Calculated properties

O vacancy in Li4UO5 (space group I4/m) (site 8h at 0.09 0.71 0, in the growth that favours it most) was studied in r2SCAN with HSE06 band edges, where its formation energy in the +2 charge state with the Fermi level at the valence band maximum equals -3.45 eV and its formation energy in the +1 charge state with the Fermi level at the valence band maximum equals -1.35 eV.
Within r2SCAN+rVV10 with HSE06 band edges, C incorporated on the As sublattice in K3Al2As3 (space group P21/m) (2e site, x = 0.31, y = 0.25, z = 0.47, in the growth limit that most favours the defect) (remark: further charges may be stable) is found to have a formation energy in the 0 charge state with the Fermi level at the valence band maximum of 1.36 eV and a formation energy in the -1 charge state with the Fermi level at the valence band maximum of 1.97 eV.
A Bi vacancy in BiBO3 (space group P21/c) (growth conditions most conducive to defect formation) was studied in r2SCAN with HSE06 band edges, where its formation energy in the +1 charge state with the Fermi level at the valence band maximum equals 4.71 eV, its formation energy in the -2 charge state with the Fermi level at the valence band maximum equals 6.37 eV and its formation energy in the -3 charge state with the Fermi level at the valence band maximum equals 7.70 eV.
Within r2SCAN with HSE06 band edges, Al incorporated on the Si sublattice in α-SrSiO3 (Wyckoff position 8f (0.12, 0.46, 0.25), at the chemical potential limit most favorable to the defect) (remark: further charges may be stable) is found to have a formation energy in the +1 charge state with the Fermi level at the valence band maximum of 2.04 eV, a formation energy in the 0 charge state with the Fermi level at the valence band maximum of 1.38 eV and a formation energy in the -1 charge state with the Fermi level at the valence band maximum of 3.52 eV.
Within r2SCAN with HSE06 band edges, O vacancy in cristobalite-type BAsO4 (space group I-4) (in the growth that favours it most) (remark: further charges may be stable) is found to have a formation energy in the +1 charge state with the Fermi level at the valence band maximum of -0.99 eV and a formation energy in the 0 charge state with the Fermi level at the valence band maximum of 1.25 eV.
Within r2SCAN with HSE06 band edges, N incorporated on the O sublattice in BiB2O4F (space group P32) (3a position (0.15, 0.35, 0.6), optimal growth conditions for forming this defect) is found to have a formation energy in the +1 charge state with the Fermi level at the valence band maximum of 2.38 eV, a formation energy in the 0 charge state with the Fermi level at the valence band maximum of 2.90 eV and a formation energy in the -1 charge state with the Fermi level at the valence band maximum of 4.94 eV.
Within r2SCAN+rVV10 with HSE06 band edges, Cu vacancy in AgCuInGaTe4 (space group I-4) (in the growth that favours it most) is found to have a formation energy in the 0 charge state with the Fermi level at the valence band maximum of 0.29 eV and a formation energy in the -1 charge state with the Fermi level at the valence band maximum of 0.32 eV.
A P vacancy in Sr5P8 (space group C2/m) (most favourable growth environment for this defect, position 4i, (x, y, z) = (0.45, 0, 0.34)) was studied in r2SCAN+rVV10 with HSE06 band edges, where its formation energy in the +3 charge state with the Fermi level at the valence band maximum equals 0.77 eV, its formation energy in the +2 charge state with the Fermi level at the valence band maximum equals 0.32 eV, its formation energy in the +1 charge state with the Fermi level at the valence band maximum equals 0.31 eV and its formation energy in the -1 charge state with the Fermi level at the valence band maximum equals 3.88 eV.
Within r2SCAN+rVV10 with HSE06 band edges, a H interstitial in YScSe3 (space group C2/m) (growth conditions most conducive to defect formation) is found to have a formation energy in the +1 charge state with the Fermi level at the valence band maximum of 0.51 eV and a formation energy in the -1 charge state with the Fermi level at the valence band maximum of 2.92 eV.
Within r2SCAN+rVV10 with HSE06 band edges, In on Se's site in SrIn2Se4 (space group Fddd) (site 32h at 0.02 0.25 0.59, in the growth that favours it most) (remark: further charges may be stable) is found to have a formation energy in the +2 charge state with the Fermi level at the valence band maximum of -0.11 eV, a formation energy in the 0 charge state with the Fermi level at the valence band maximum of 2.30 eV, a formation energy in the -1 charge state with the Fermi level at the valence band maximum of 4.37 eV and a formation energy in the -3 charge state with the Fermi level at the valence band maximum of 9.75 eV.
A F vacancy in SrCuSeF (space group P4/nmm) (growth conditions most conducive to defect formation) was studied in r2SCAN with HSE06 band edges, where its formation energy in the +1 charge state with the Fermi level at the valence band maximum equals 0.81 eV, its formation energy in the 0 charge state with the Fermi level at the valence band maximum equals 2.48 eV and its formation energy in the -1 charge state with the Fermi level at the valence band maximum equals 5.47 eV.
Within r2SCAN with HSE06 band edges, Hf incorporated on the Si sublattice in zinc-blende GeSi (space group F-43m) (growth conditions most conducive to defect formation) is found to have a formation energy in the +1 charge state with the Fermi level at the valence band maximum of 4.03 eV, a formation energy in the 0 charge state with the Fermi level at the valence band maximum of 4.18 eV, a formation energy in the -1 charge state with the Fermi level at the valence band maximum of 5.09 eV, a formation energy in the -2 charge state with the Fermi level at the valence band maximum of 6.61 eV and a formation energy in the -3 charge state with the Fermi level at the valence band maximum of 7.96 eV.
Within r2SCAN with HSE06 band edges, As on Ge's site in GeSi3 (space group P-4m2) (in the growth that favours it most) is found to have a formation energy in the +1 charge state with the Fermi level at the valence band maximum of -0.13 eV and a formation energy in the 0 charge state with the Fermi level at the valence band maximum of 0.76 eV.
A N vacancy in ThNBr (space group P4/nmm) (growth conditions most conducive to defect formation) was studied in r2SCAN+rVV10 with HSE06 band edges (remark: further charges may be stable), where its formation energy in the +3 charge state with the Fermi level at the valence band maximum equals -6.17 eV, its formation energy in the +2 charge state with the Fermi level at the valence band maximum equals -4.91 eV and its formation energy in the +1 charge state with the Fermi level at the valence band maximum equals -2.73 eV.
Within r2SCAN+rVV10 with HSE06 band edges, Mg incorporated on the As sublattice in anorpiment (As2S3) (space group P-1) (most favourable growth environment for this defect, position 2i, (x, y, z) = (0.06, 0.14, 0.33)) is found to have a formation energy in the +1 charge state with the Fermi level at the valence band maximum of 0.80 eV and a formation energy in the -1 charge state with the Fermi level at the valence band maximum of 2.75 eV.
Within r2SCAN+rVV10 with HSE06 band edges, a H vacancy in C13H20N2O (space group P-1) (Wyckoff position 2i (0.09, 0.23, 0.51), chemical potentials set by the decomposition products) is found to have a formation energy in the +1 charge state with the Fermi level at the valence band maximum of 0.70 eV, a formation energy in the 0 charge state with the Fermi level at the valence band maximum of 1.41 eV and a formation energy in the -1 charge state with the Fermi level at the valence band maximum of 5.31 eV.